Calculations on Ti3GaN [P4/mbm] with r2SCAN yield an electron occupation of the 3d subshell per titanium atom of 2.8, a normalized first moment of the occupied Ti 3d projected density of states about EF of -2.12 eV, an electron occupation of the 4s subshell per gallium atom of 1.2, a normalized first moment of the occupied Ga 4s projected density of states about EF of -7.26 eV, an electron occupation of the 4p subshell per gallium atom of 2.7 and a normalized first moment of the occupied Ga 4p projected density of states about EF of -2.65 eV. With mBEEF, we obtain for a gold-for-zinc substitution in chalcopyrite ZnSnAs2 (1-in-8 replacement) (remark: doubtful: it includes the strain energy of another functional's geometry) a substitution energy E_sub of 0.84 eV. With r2SCAN+rVV10, we obtain for I41/amd YVO4(100) on Fm-3m HfO2(111) a work of separation of 1.21 J m⁻², a minimum distance across the interface d_min of 2.12 Å and an interfacial dipole shift of 0.34 eV. With r2SCAN+rVV10, we obtain for CdTl2SnPo4 [I-42m] a N(EF) including spin-orbit coupling of 0.012 per eV per atom. Calculations on BaS2 [C2/c] with r2SCAN+rVV10 yield a D_calc of 3.82 g/cm^3, a formation energy ΔEcp relative to the most competing phases of 6 meV per atom and a crystal binding energy relative to isolated atoms of 4.48 eV per atom. In the lab, it shows a density of 3.84 g/cm³ (YbS2 type, single crystal, X-ray density, X-ray diffraction). Calculations on Tb2Cu(SO4)2(TeO3)2 [P-1] (T = 300 K) with r2SCAN yield a frequency at which the normalised accumulated lattice thermal conductivity reaches 50% of 45 cm-1 and a frequency at which the normalised accumulated lattice thermal conductivity reaches 90% of 199 cm-1. With r2SCAN+rVV10 shifted to the HSE06 gap, we obtain for FrAl(NH2)4 [P4/n] a long-wavelength limit of the optical refractive index n∞ of 1.68, an ε_inf of 2.83, a refractive index at 589 nm of 1.71, a Δn (long-wavelength limit) of 0.025, a Δn at 589 nm of 0.030 and a Vd of 43. With LDA, we obtain for Ir2CoNiRh2Al8 [Imm2] (remark: doubtful: it includes the strain energy of another functional's geometry) a ΔE_mix vs. Amm2 IrCoRhAl4 and Amm2 IrNiRhAl4 of 0.796 meV per atom. With r2SCAN, we obtain for CaPdSeO6 [P312] (T = 300 K) a frequency at which the normalised accumulated lattice thermal conductivity reaches 50% of 96 cm-1 and a frequency at which the normalised accumulated lattice thermal conductivity reaches 90% of 189 cm-1. With r2SCAN with HSE06 band edges, we obtain for B vacancy in Li3BN2 [P21/c] (in the growth that favours it most) (remark: further charges may be stable) a formation energy at the VBM for charge state +3 of -2.10 eV, a formation energy at the VBM for charge state +2 of -1.76 eV, a formation energy at the VBM for charge state +1 of -0.43 eV, a formation energy at the VBM for charge state 0 of 2.20 eV and a formation energy at the VBM for charge state -1 of 5.12 eV. With rVV10, we obtain for Ti2ZrMoSe8 [P2/m] a ΔHf of -0.92 eV per atom. Calculations on the (100) surface of Al2SeO6 [P42/mnm] with r2SCAN yield an E_surf of 1.25 J m⁻². With r2SCAN, we obtain for Li3Cd2RuO6 [C2/m] a net magnetic moment μ of 0.00 Bohr magnetons per atom. Calculations on Ta6VOs [I4/mmm] with r2SCAN yield a principal EFG component Vzz at the V site of -2.17 ×10²¹ V/m², a V quadrupolar asymmetry parameter ηQ of 0.00, a V quadrupolar coupling constant CQ (absolute value) of 2.72 MHz and a highest-frequency V NQR line of 0.584 MHz. Calculations on TlGdP4O12 [C2/c] with r2SCAN yield a ΔHf of -2.52 eV per atom. Calculations on Ni2GaGe2 [Pmmn] with r2SCAN yield a (ρλ)_max (worst transport axis) of 24.4 ×10⁻¹⁶ Ω m². With r2SCAN+rVV10, we obtain for the cubic ZnGa2O4(100)/cubic MgS(100) interface a minimum distance across the interface d_min of 1.93 Å. Calculations on Au7Zn2Ga [C2/c] with r2SCAN yield a shortest Au–Ga bond length of 2.61 Å and a shortest Au–Zn bond length of 2.64 Å. With r2SCAN with spin–orbit coupling, we obtain for HfCoIn [Cmcm] a cobalt orbital moment m_orb for S ∥ c of 0.050 μB. Calculations on CaScAs [P4/nmm] with MACE-MPA-0 (machine-learned potential) yield a min. optical phonon freq. at Γ (imag. as negative) of 92.49 cm-1. With rVV10, we obtain for Pb2SeBr2 [R-3m] an atomic volume of 33.3 A^3/atom. Calculations on V6NiAu [Pm-3] with r2SCAN yield a Ni quadrupolar coupling constant CQ (absolute value) of 0.536 MHz and a highest-frequency Ni NQR line of 0.268 MHz. Calculations on CoPd3S [R-3c] (double counting: fixed, bands: pbesol, kelvin: 600) with PBEsol+DMFT at 600 K with a fixed double counting yield a magnetic-ion contribution to the states at the poorer edge of the DMFT gap (0 if there is no gap or a wide band sets it) of 0.00 %. With HSE06, we obtain for YCo3NiSn [P2/m] an atomic volume of 16.6 A^3/atom. With r2SCAN+U+rVV10, we obtain for (NH4)2VOF4·H2O [P2_1/c] an E_hull of 8 meV per atom and a D_calc of 2.05 g/cm^3. Calculations on the LaPd(221) surface [Pm-3m] with r2SCAN yield an E_surf of 0.88 J m⁻². Calculations on Cu2ZnIn2S5 [Cm] with r2SCAN yield an effective hole mass parallel to b of 0.29 m_e and a mh* along c of 1.5 m_e. With r2SCAN, we obtain for La3CuAl3Ge2 [P-62m] an intrinsic resistivity at 300 K of 118.8 μΩ-cm. With r2SCAN+rVV10 with independent particles and HSE06's gap, at long wavelengths, we obtain for Ge2SeS2 [Cc] (gap: HSE06, wavelength: 589, thickness: 500) a zero-frequency IPA refractive index n(0) of 2.539 and a long-wavelength birefringence in the independent-particle approximation of 0.464. With r2SCAN with HSE06 band edges, we obtain for Al on Zn's site in Y2ZnS4 [Pnma] (in the growth that favours it most) a formation energy at the VBM for charge state +1 of -2.46 eV, a formation energy at the VBM for charge state 0 of 0.76 eV and a formation energy at the VBM for charge state -1 of 4.38 eV. Calculations on Ta4Ir5Sb5 [I-4] with HSE06 with spin–orbit coupling yield a 900 K thermoelectric power (TEP) without doping of -310 uV/K. Calculations on Rh(111) on Zr-ended SrZrO3(101) (orthorhombic perovskite structure) with r2SCAN+rVV10 (remark: this method failed a lab check: a work of adhesion's change between two substrates) yield a work of separation of 1.61 J m⁻², a work of adhesion (capped at twice the metal surface energy) of 1.61 J m⁻² and a wetting angle of 113 °.